First-principles data

Ga2UCl6 (space group P2_1/c) / r2SCAN+U / density of states effective mass for electrons: 15 m_e / CB effective density of states at room temperature: 1.4e+21 per cm³ / splitting between the lowest CB and the next like-spin CB: 0.00 eV / energy separation to the opposite-spin conduction band minimum: 0.96 eV / valence-band hole effective mass: 15 m_e / hole DOS effective mass: 7.8 m_e
Ca2YNpN4 (space group P2/m) / r2SCAN meta-GGA / density of states effective mass for electrons: 1.0 m_e / CB effective density of states at room temperature: 2.6e+19 per cm³ / splitting between the lowest CB and the next like-spin CB: 0.16 eV / energy separation to the opposite-spin conduction band minimum: 0.23 eV / valence-band hole effective mass: 2.1 m_e / hole DOS effective mass: 2.6 m_e
CrSnF4 (space group C2/c) / r2SCAN+U / density of states effective mass for electrons: 0.87 m_e / CB effective density of states at room temperature: 2e+19 per cm³ / splitting between the lowest CB and the next like-spin CB: 0.58 eV / energy separation to the opposite-spin conduction band minimum: 0.34 eV / valence-band hole effective mass: 4.8 m_e / hole DOS effective mass: 3.1 m_e
CaCdPH (space group P6_3mc) / r2SCAN meta-GGA / density of states effective mass for electrons: 1.1 m_e / CB effective density of states at room temperature: 2.8e+19 per cm³ / energy separation to the next conduction band: 0.88 eV / valence-band hole effective mass: 0.64 m_e / hole DOS effective mass: 1.1 m_e / Nv at room temperature: 2.9e+19 per cm³
Cu2ZnSnS4 (copper zinc tin sulphide) (space group P-42m) / r2SCAN meta-GGA / density of states effective mass for electrons: 0.31 m_e / CB effective density of states at room temperature: 4.3e+18 per cm³ / energy separation to the next conduction band: 1.79 eV / valence-band hole effective mass: 0.76 m_e / hole DOS effective mass: 1.6 m_e / Nv at room temperature: 4.9e+19 per cm³
K2CoCr4O14·2H2O (space group P-1) / r2SCAN+U / density of states effective mass for electrons: 8.5 m_e / CB effective density of states at room temperature: 6.2e+20 per cm³ / splitting between the lowest CB and the next like-spin CB: 0.01 eV / energy separation to the opposite-spin conduction band minimum: 0.01 eV / hole DOS effective mass: 11 m_e / Nv at room temperature: 9.2e+20 per cm³
TlPb2TaO6 (space group C2/m) / r2SCAN meta-GGA / density of states effective mass for electrons: 0.34 m_e / CB effective density of states at room temperature: 5.1e+18 per cm³ / energy separation to the next conduction band: 1.34 eV / valence-band hole effective mass: 1.3 m_e / hole DOS effective mass: 2.5 m_e / Nv at room temperature: 9.9e+19 per cm³
Rb2AgF6 (space group I4/mmm) / r2SCAN meta-GGA / density of states effective mass for electrons: 2.8 m_e / CB effective density of states at room temperature: 1.2e+20 per cm³ / splitting between the lowest CB and the next like-spin CB: 0.31 eV / valence-band hole effective mass: 29 m_e / hole DOS effective mass: 13 m_e / Nv at room temperature: 1.2e+21 per cm³
K3Tl3CdF8 (space group R-3m) / r2SCAN meta-GGA / density of states effective mass for electrons: 0.92 m_e / CB effective density of states at room temperature: 2.2e+19 per cm³ / energy separation to the next conduction band: 0.10 eV / valence-band hole effective mass: 13 m_e / hole DOS effective mass: 11 m_e / Nv at room temperature: 9.6e+20 per cm³
CsGd(SO4)2 (caesium gadolinium sulfate) (space group R32) / r2SCAN meta-GGA / density of states effective mass for electrons: 28 m_e / CB effective density of states at room temperature: 3.8e+21 per cm³ / splitting between the lowest CB and the next like-spin CB: 0.00 eV / energy separation to the opposite-spin conduction band minimum: 1.65 eV / valence-band hole effective mass: 15 m_e / hole DOS effective mass: 17 m_e
C36H20N10O10Pb2 (space group P-1) / r2SCAN+rVV10 / density of states effective mass for electrons: 4.6 m_e / CB effective density of states at room temperature: 2.4e+20 per cm³ / energy separation to the next conduction band: 0.02 eV / valence-band hole effective mass: 10 m_e / hole DOS effective mass: 7.7 m_e / Nv at room temperature: 5.3e+20 per cm³
GaAl3N4 (space group Cm) / r2SCAN meta-GGA / density of states effective mass for electrons: 0.29 m_e / CB effective density of states at room temperature: 3.8e+18 per cm³ / energy separation to the next conduction band: 1.32 eV / valence-band hole effective mass: 1.3 m_e / hole DOS effective mass: 2.0 m_e / Nv at room temperature: 6.8e+19 per cm³